TaYSr2O6 [P2_1/c, no. 14], La_Sr / r²SCAN with HSE06 band edges (remark: further charges may be stable) / charge-state transition level (1+/0) referenced to the VBM: 4.93 eV / charge-state transition level (1+/0) under the CBM: 0.54 eV
high-temperature LaBO3, F_O, 4f position, fractional coordinates 0.34, 0.02, 0.67 / HSE06 hybrid DFT / charge-state transition level (1+/1−) referenced to the VBM: 4.77 eV / charge-state transition level (1+/1−) under the CBM: 1.48 eV